Ti4C3 in R-3m by DFT-r2SCAN -> electronic density of states at the Fermi level N(E$_F$) 0.38 per eV per atom
Rb$_7$N$_{12}$Se in R$\bar{3}$ by DFT-r2SCAN -> electronic density of states at the Fermi level N(E$_F$) 0.38 per eV per atom
MoZn3 in Cmmm by DFT-r2SCAN -> electronic density of states at the Fermi level N(E$_F$) 0.16 per eV per atom
Cr$_5$Y$_{12}$C$_{15}$ in P$\bar{6}$2m by DFT-r2SCAN -> electronic density of states at the Fermi level N(E$_F$) 0.21 per eV per atom